crystal, space group, theory, unit cell volume [Å³], number of formula units Z
triclinic AlGaIn2SbAs3, P1, rev-vdW-DF2, 223.9, 1